DFT (PBEsol) gives NbRu2Al (Fm-3m) (at 12 GPa) a lowest optical phonon frequency at Γ (imaginary shown as negative) of 225.9 1/cm, a direction-averaged CLTE at 300 K of 4.842 ×10⁻⁶ K⁻¹, a macroscopic Grüneisen parameter at 300 K of 1.632, a heat capacity at 300 K under constant pressure of 89.64 J/(mol K) and a 298.15 K entropy of 96.56 J/(mol K).
DFT (PBEsol) gives rhombohedral GeMgN2 (R3m) a lowest optical phonon frequency at Γ (imaginary shown as negative) of 150.7 1/cm, a direction-averaged CLTE at 300 K of 5.405 ×10⁻⁶ K⁻¹, a CTE perpendicular to c at 300 K of 5.978 ×10⁻⁶ K⁻¹, a linear thermal expansion coefficient parallel to the c axis at 300 K of 4.260 ×10⁻⁶ K⁻¹, a macroscopic Grüneisen parameter at 300 K of 0.918 and a heat capacity at 300 K under constant pressure of 70.64 J/(mol K).
DFT (PBEsol) gives tetragonal CuIr (P4/mmm) a lowest optical phonon frequency at Γ (imaginary shown as negative) of 167.5 1/cm, a direction-averaged CLTE at 300 K of 10.57 ×10⁻⁶ K⁻¹, a macroscopic Grüneisen parameter at 300 K of 2.524, a heat capacity at 300 K under constant pressure of 50.68 J/(mol K) and a 298.15 K entropy of 73.74 J/(mol K).
PET-OMAD-S (machine-learned potential) predicts that cubic LuPd2Sn (Fm-3m) has a lowest optical phonon frequency at Γ (imaginary shown as negative) of 74.92 1/cm, a direction-averaged CLTE at 300 K of 18.60 ×10⁻⁶ K⁻¹, a macroscopic Grüneisen parameter at 300 K of 3.003, a heat capacity at 300 K under constant pressure of 102.72 J/(mol K) and a 298.15 K entropy of 186.36 J/(mol K).